First-principles data

zinc selenide (100) (F-43m) grown on lithium hydride (100) (Fm-3m) by r2SCAN+rVV10 with HSE06 band edges => VBO (film − the substrate) 0.767 eV, CBO (film − the substrate) -0.854 eV
Cu2CdSnTe4(101) (I-42m) grown on rubidium bromide (110) (Fm-3m) by r2SCAN+rVV10 with HSE06 band edges => VBO (film − the substrate) 2.75 eV, CBO (film − the substrate) -2.09 eV
ZnPtF6(01-12) (R-3) grown on Sr3P2O8(01-12) (R-3m), lattice match 2 by r2SCAN+rVV10 with HSE06 band edges => VBO (film − the substrate) -0.859 eV, CBO (film − the substrate) -4.13 eV
Amm2 BaTiO3(100) on P42/nmc Zn3P2(001) by r2SCAN+rVV10 with HSE06 band edges => VBO (film − the substrate) -3.00 eV, CBO (film − the substrate) -0.66 eV
R3m BaTiO3(11-20) on I4/mmm Bi2O2Se(103) by r2SCAN+rVV10 with HSE06 band edges => VBO (film − the substrate) -1.82 eV, CBO (film − the substrate) 0.902 eV
RbNdO2(10-14) (R-3m) grown on boron phosphide (110) (F-43m) by r2SCAN+rVV10 with HSE06 band edges (remark: 4f levels left out) => VBO (film − the substrate) -0.00108 eV, CBO (film − the substrate) 2.84 eV
lead sulfide (100) (Fm-3m) grown on silver chloride (100) (Fm-3m) by r2SCAN+rVV10 with HSE06 band edges => VBO (film − the substrate) 0.892 eV, CBO (film − the substrate) -1.02 eV
calcium fluoride (111) (Fm-3m) grown on cadmium chloride (0001) (R-3m), lattice match 2 by r2SCAN+rVV10 with HSE06 band edges => VBO (film − the substrate) -0.802 eV, CBO (film − the substrate) 3.83 eV